DFT results

At the r²SCAN+rVV10 level, a BP(110)/Zn2SnO4(100) [spinel (110)] stack shows a work of separation of 1.81 J/m², a shortest distance across of 1.54 Å and an interface dipole of 0.01 eV.

According to DFT (r2SCAN), Ti5Si2Bi2 (space group Cmce) has a nearest neighbours (Si–Si) of 2.45 Å, a nearest neighbours (Ti–Si) of 2.56 Å and a nearest neighbours (Ti–Bi) of 2.87 Å.

According to r²SCAN+U, KFeSiO4 (space group P63, #173) has a density of 2.89 g/cm³ and an energy above competing phases of -11 meV/atom.

According to DFT-PBEsol, Cs3Bi2V2O8(AsO4) (space group C2/c) has a shear modulus of 24 GPa and a Young's modulus of 59 GPa.

At the hybrid DFT (HSE06) level, potassium incorporated on the indium sublattice in ZnInGaO4 (space group R3m, #160) (remark: further charges may be stable) shows an emission width at 300 K (electron capture at charge -1) of 0.61 eV.

At the r²SCAN+U level, FrPu2Cl6 (space group C2/m, #12) shows a mean Bader basin volume (Fr) of 45.8 Å³, a mean Bader basin volume (Pu) of 22.5 Å³ and a mean Bader basin volume (Cl) of 36.4 Å³.

At the r²SCAN+rVV10 level, Cs3CaGe2Cl9 (space group P-3m1, #164) shows an energy above hull of 28 meV/atom, a cohesive energy of 3.57 eV/atom and a density of 3.37 g/cm³.

According to r²SCAN+U, LuCr4Am3O12 (space group Pm, #6) has an electron effective mass of 10.00 electron masses.

According to DFT (r2SCAN), Rb2Gd4Ag4S9 (space group C2/m, #12) has a mean Bader charge (Rb) of 0.83 e, a mean Bader charge (Ag) of 0.32 e, a mean Bader charge (Gd) of 1.93 e and a mean Bader charge (S) of -1.19 e.

At the DFT (r2SCAN) level, La2Mn2O3Se2 (space group I4/mmm, #139) shows a nearest neighbours (Mn–O) of 2.05 Å, a nearest neighbours (La–O) of 2.39 Å and a nearest neighbours (Mn–Se) of 2.80 Å.

According to DFT (r2SCAN), ScGaAl2O6 (space group C2/c, #15) has a volume of 10.6 Å³ per atom.

According to r²SCAN+rVV10, a CaTe(100)/SrS2(100) stack, fit 2 has a work of separation of 0.609 J/m², a shortest distance across of 2.87 Å and an interface dipole of -0.246 eV.

At the DFT (r2SCAN) level, the 155Gd Mössbauer spectrum of Gd2GeB2O8 (space group Pbcn) shows an isomer shift against a source in SmPd3 (Gd) of 0.56 mm/s, a quadrupole coupling (Gd) of 9.34 mm/s, a field gradient Vzz (Gd) of 21.2 ×10²¹ V/m² and a field gradient's asymmetry (Gd) of 0.48.

At the DFT (r2SCAN) level, Fe5TiO8 (space group R-3m) shows a bulk modulus of 189 GPa.

At the r²SCAN+rVV10 level, PoSeS (space group P21/m, #11) shows a volume of 27.8 Å³ per atom.

At the DFT (r2SCAN) level, Np2PuScP4 (space group P2/m, #10) shows a magnetisation of 0.32 T.